Simulation summary

With r²SCAN, we obtain for tetragonal Mg2CaSr3 (P4/mmm) (on the lattice of Ba3CaMg2) (remark: doubtful) a bare c-axis plasma frequency ωp,c of 3.565 eV.